1. LiAg3Cl4 [Pm-3m]: GGA-PBE volume of the conventional unit cell (8 atoms) 171.0 Å³, volume per atom 21.38 Å³
2. Pb4BiFeTi4O15 [Cmm2]: r2SCAN+U conventional cell volume (Z = 2) 668.5 Å³
3. PaAu3 [Fm-3m]: r²SCAN volume of the conventional unit cell 327.4 Å³, number of atoms in the cell 16
4. K2PtC2 [P-3m1]: HSE06 unit cell volume 121.1 Å³, number of atoms in the cell 5
5. EuSrAg2As2 [P-3m1]: GGA-PBEsol unit cell volume (Z = 1) 139.5 Å³
6. PbCl4 (plumbic chloride) [C2/c]: r2SCAN+rVV10 cell volume (Z = 4) 589.6 Å³
7. SrSn2 [C2/m]: r²SCAN cell volume 199.1 Å³, number of formula units Z 2
8. chalcopyrite silver gallium ditelluride: LDA unit cell volume 459.5 Å³, number of atoms in the cell 16, volume per atom 28.72 Å³
9. Mg2PCl [P3m1]: SevenNet-l3i5 (machine-learned potential) volume of the conventional unit cell 86.10 Å³, number of atoms in the cell 4
10. trigonal LN: SevenNet-0 (machine-learned potential) unit-cell volume (hexagonal axes) 334.1 Å³, number of formula units Z 6, volume per atom 11.14 Å³
11. Cs2SnI6 (cesium hexaiodostannate(IV)) [Fm-3m]: LDA cell volume 1465 Å³, number of formula units Z 4, volume per atom 40.70 Å³
12. half-Heusler YPdSb [F-43m]: r2SCAN+rVV10 volume of the unit cell 280.8 Å³, number of atoms in the cell 12
13. AcPS [Pnma]: r2SCAN+rVV10 conventional cell volume 607.9 Å³, number of atoms in the cell 24
14. Au2HgSnTe4 [I-42m]: r²SCAN conventional cell volume (16 atoms) 533.3 Å³, volume per atom 33.33 Å³
15. Mg4TeSe3 [Pm-3m]: AM05 volume of the unit cell 174.5 Å³, number of formula units Z 1
16. AlCu [P-1]: r²SCAN unit-cell volume 136.7 Å³, number of atoms in the cell 10
17. TaNb4Se4 [I4/m]: GGA-PBEsol unit-cell volume (18 atoms) 329.6 Å³
18. CdAlCl5 [Immm]: PET-MAD-S 1.6 (machine-learned potential) unit cell volume 345.5 Å³, number of formula units Z 2
19. Cs12Bi3CuO11 [P1]: r2SCAN+rVV10 cell volume 741.4 Å³, number of formula units Z 1
20. Ca2Cr2N3 [C2/m]: r²SCAN unit cell volume (Z = 2) 185.6 Å³
21. SrGd2NiO5 [Immm]: GGA-PBEsol cell volume V (Z = 2) 237.7 Å³
22. ZrS2 (zirconium(IV) sulfide) [P21/c]: PET-OMAD-S (machine-learned potential) volume of the conventional unit cell (12 atoms) 237.7 Å³, volume per atom 19.81 Å³
23. Rb2LiAlH6 [P-3m1]: r2SCANh unit cell volume (Z = 1) 145.1 Å³
24. Yb3Pt4 [R-3]: r²SCAN cell volume V (hexagonal axes, 42 atoms) 836.6 Å³
25. orthorhombic antiperovskite Sr3SiO: GGA-PBEsol volume of the unit cell 501.0 Å³, number of atoms in the cell 20, volume per atom 25.05 Å³
26. Y5Mg [P-6m2]: PET-OMAD-S (machine-learned potential) conventional cell volume (6 atoms) 181.2 Å³, volume per atom 30.20 Å³
27. Sn3S5Se [Cm]: rev-vdW-DF2 unit cell volume (Z = 2) 425.0 Å³
28. B3 beryllium telluride: CHGNet 0.3.0+D3(BJ) (machine-learned potential) unit cell volume (8 atoms) 174.0 Å³
29. Ti2GaC [R3m]: r2SCAN+SOC volume of the unit cell (hexagonal axes) 163.6 Å³, number of atoms in the cell 12, volume per atom 13.63 Å³
30. Na2Te2 [Pbam]: r2SCAN+rVV10 cell volume 225.8 Å³, number of formula units Z 2
31. ferroelectric sodium nitrite: revPBE0 volume of the unit cell 114.2 Å³, number of formula units Z 2, volume per atom 14.28 Å³
32. Ca2TiGeO6 [I4/m]: GGA-PBEsol volume of the unit cell (Z = 2) 214.4 Å³